Calculated properties

Within r2SCAN meta-GGA, RbFeO6I [P312] is found to have a net moment per formula unit of 2.00 μB. Within r2SCAN meta-GGA, GdZrTaB6 (gadolinium zirconium tantalum boride) [P63/mmc] is found to have a net moment per formula unit of 6.99 μB.